Calculated properties

crystal; symmetry; theory; cell volume (10 atoms) [Å³]; volume per atom [Å³]
Br4Si; I-42m; LDA; 302.6; 30.26